DFT results

Within r²SCAN, BaIr₂P₂ (I4/mmm) is found to have a mean interband ε″ (800–2500 nm) of 8.5.

Mg₂SSe (P3m1) was studied in PBEsol, where its single-crystal elastic constant C13 equals 39.25 GPa, its single-crystal elastic constant C33 equals 73.40 GPa, its single-crystal elastic constant C44 equals 15.30 GPa, its Poisson's ratio (Voigt–Reuss–Hill average) equals 0.361, its polycrystalline longitudinal elastic wave velocity v_l equals 5.205 km/s and its polycrystalline transverse sound velocity equals 2.426 km/s.

MnFe₂Rh (I4̄m2) was studied in r²SCAN, where its ε_2^inter(0.5 eV) equals 48, its ε_2^inter(0.75 eV) equals 46, its ε_2^inter(1 eV) equals 38, its ε_2^inter(1.25 eV) equals 44, its ε_2^inter(1.5 eV) equals 36 and its ε_2^inter(2 eV) equals 29.

Within r2SCAN+rVV10, Cr2TiTe4 (C2/m) is found to have a density of states at the Fermi level of 0.17 per eV per atom.

Experimentally, B4C (R-3m) has a band gap of 2.0 eV (icosahedral). rhombohedral tetraboron carbide (based on the r2SCAN crystal structure) was studied in CAM-B3LYP, where its calculated minimum direct band gap equals 5.52 eV.

Ti2AsTe2 (R-3m) was studied in r2SCAN+rVV10, where its Re ε_r at 633 nm wavelength equals 7.9 and its imaginary relative permittivity (2nk) at 633 nm equals 15.

Within r2SCAN+U, RbBaUO₄ (I4mm) is found to have a magnitude of the U spin magnetic moment with spin-orbit coupling of 0.81 μ_B.

lutetium hafnate (Lu₂Hf₂O₇) (C2/m) was studied in r²SCAN, where its ν of the strongest IR band equals 511 1/cm, its intensity of the strongest IR band equals 2075 km/mol, its total integrated IR intensity equals 9571 km/mol and its highest infrared-active longitudinal optical mode frequency equals 948 1/cm.

Within r²SCAN, NbCuNi₆ (Cmmm) is found to have a lowest zone-center optical phonon frequency (negative if imaginary) of 88.33 1/cm.

Within r²SCAN, La₄Ti₃O₁₂ (R3̄) is found to have a dE_g/dP of -1.3 meV/GPa, a calculated band gap volume deformation potential of 0.21 eV, a calculated direct band gap deformation potential ∂E_g,dir/∂ln V of 0.21 eV and a bulk modulus of 163 GPa.

Within r²SCAN, Li₃InN₂ (Ia3̄) is found to have an energy above the convex hull of 0.0 meV/atom, an atomisation energy per atom of 3.23 eV per atom and a theoretical density of 4.23 g/cm3.

SrCoTeO5 (C2/c) was studied in r2SCAN+U, where its energy above the convex hull equals 2 meV/atom, its theoretical density equals 5.39 g/cm3 and its energy of formation including the spin-orbit interaction equals -1.869 eV per atom.